Computed values

N1 Zn2 Zr4 (Fd-3m) by DFT (r2SCAN) -> 450 nm reflectance 52 %, 550 nm reflectance 52 %, 633 nm reflectance 52 %, 650 nm reflectance 53 %
cubic silicon(111)/tetragonal niobium dioxide (101) stack by r2SCAN+rVV10 with HSE06 band edges -> band offset VBM(Si) − VBM(NbO2) 0.554 eV, band offset CBM(Si) − CBM(NbO2) 0.153 eV
Al3 Co4 Fe1 (P4/mmm) by DFT (r2SCAN) -> elastic stiffness constant C11 330 GPa, elastic stiffness constant C12 118 GPa, elastic stiffness constant C13 135 GPa, elastic stiffness constant C33 292 GPa, elastic stiffness constant C44 158 GPa, elastic stiffness constant C66 156 GPa
LiLuCu2As2 (P-3m1) by DFT (r2SCAN) -> Vzz(Li) 0.03 ×10²¹ V/m², Vzz(Lu) 0.81 ×10²¹ V/m², quadrupole asymmetry parameter for lutetium 0.00, magnitude of CQ(Lu) 68.1 MHz, frequency of the uppermost Lu NQR line 14.6 MHz, Vzz(Cu) 2.65 ×10²¹ V/m²
B1 Mo1 O3 (R-3c) by r2SCAN+U -> volume per atom 10 A^3/atom
Ge2 S4 Si1 (P21/c), interstitial sulfur (S_i), growth conditions giving the lowest defect formation energy by r2SCAN+rVV10 with HSE06 band edges (remark: further charges may be stable) -> midgap formation energy 1.16 eV
a-Se0.7As0.3 by r2SCAN+rVV10 (remark: a learned potential made the glass) -> mean Born effective charge of arsenic 1.78 e, mean Born effective charge of selenium -0.76 e
K3 O7 Si2 Tb1 (P63/mcm) by DFT (r2SCAN) -> formation energy from the elements -2.9 eV/atom
B2 Ga2 O7 Rb2 (P21/c) by DFT (r2SCAN) -> B 2p electron count per atom (filled states) 1.1, normalized first moment of the occupied B 2p projected density of states about the VBM -4.00 eV, O 2p electron count per atom (filled states) 5.0, normalized first moment of the occupied O 2p projected density of states about the VBM -2.25 eV
Ag6 La1 Sn6 (Immm) by DFT (r2SCAN) -> Vzz(La) 2.06 ×10²¹ V/m², quadrupole asymmetry parameter for lanthanum 0.60, magnitude of CQ(La) 10.2 MHz, frequency of the uppermost La NQR line 2.11 MHz
As2 Cu1 La2 Mn1 O2 (P-4m2), at T = 300 K by DFT (r2SCAN) -> median group velocity of heat-carrying phonons along the direction of highest thermal conductivity 1.8 km/s, median τph (heat carriers, highest-κ direction) 10 ps
LaTa4O12 (Im-3m) by DFT (r2SCAN) -> rigidity modulus 117 GPa, elastic modulus 297 GPa, Poisson ratio 0.27, crystallographic density Dx 7.16 g/cm^3, K 215 GPa, universal anisotropy index (5G_V/GR + KV/KR − 6) 0.96
Co2 Cu1 Ti2 (Immm), lattice fixed to that of Ti2Co2Al by HSE12s -> average DOS within approximately ±0.2 eV of the Fermi level 0.455 states/eV per atom
Cr3Si (Pm-3n) by B3LYP -> incompressibility 86 GPa
Bi2 Ga1 O6 Sc1 (P21/c) by DFT (r2SCAN) (remark: has imaginary modes) -> largest imaginary phonon frequency -34 1/cm, phonon cutoff frequency 642 1/cm
LuZrTaO6 (P42nm) by SevenNet-l3i5 (machine-learned potential) -> volume per atom 13 A^3/atom